We ran r²SCAN+rVV10 on P4mm BaTiO3(100)/P6_3/mmc WSe2(0001) and found that its ideal work of separation (W_sep) is 0.52 J/m² and its closest atomic contact across the interface is 2.96 angstrom.
We ran r²SCAN+rVV10 on P6_3/mmc NiAs(10-10)/Aem2 Bi2TeO5(100) (remark: this method failed a lab check: work of separation) and found that its ideal work of separation (W_sep) is 0.351 J/m².
When F-43m InAs(110)/I-42d AgGaTe2(110) is calculated with r²SCAN+rVV10, the ideal work of adhesion is 1.04 J/m², the minimum atom–atom separation across the interface is 2.44 angstrom and the interface dipole energy is -0.12 eV.
We ran r²SCAN+rVV10 on Pnma Sr3GeO(100) on Pm-3m BaZrO3(110) and found that its ideal work of separation (W_sep) is 0.79 J/m², its closest atomic contact across the interface is 2.33 angstrom and its interface dipole potential is -0.38 eV.
We ran r²SCAN+rVV10 on Fm-3m Ag(110)/I4/mmm Bi2O2Te(103) (remark: this method failed a lab check: work of separation) and found that its ideal work of separation (W_sep) is 1.08 J/m².
We ran r²SCAN+rVV10 on Fm-3m SrF2(111)/Pnma SnSe(100) and found that its ideal work of separation (W_sep) is 0.270 J/m², its closest atomic contact across the interface is 2.78 angstrom and its interface dipole potential is -0.147 eV.
When P21/c Ag2SiS3(001) on Fd-3m Ge(100) is calculated with r²SCAN+rVV10, the ideal work of separation (W_sep) is 0.817 J/m², the closest atomic contact across the interface is 2.46 angstrom and the interface dipole potential is -0.149 eV.
We ran r²SCAN+rVV10 on Fm-3m HoAs(100)/Im-3m W(100), lattice match 3 and found that its ideal work of separation (W_sep) is 2.76 J/m², its closest atomic contact across the interface is 2.57 angstrom and its ΔΦ (HoAs relative to W) is -0.281 eV.
When P-6m2 GaSe(0001)/R3m MoS2(0001) is calculated with r²SCAN+rVV10, the ideal work of separation (W_sep) is 0.27 J/m², the closest atomic contact across the interface is 3.54 angstrom and the interface dipole potential is -0.08 eV.
We ran r²SCAN+rVV10 on R-3m MgAl2Se4(0001)/P4_2/m La2Pd2O5(100) and found that its ideal work of separation (W_sep) is 0.33 J/m², its closest atomic contact across the interface is 3.00 angstrom and its interface dipole potential is -0.02 eV.
When P-6m2 MoP(10-10)/P2_1/c HfO2(11-1) is calculated with r²SCAN+rVV10 (remark: this method failed a lab check: work of separation), the ideal work of separation (W_sep) is 1.21 J/m².
When Cmme Pb2OClF(001)/I-42d CuInS2(101) is calculated with r²SCAN+rVV10, the ideal work of separation (W_sep) is 0.864 J/m², the closest atomic contact across the interface is 2.11 angstrom and the interface dipole potential is -0.116 eV.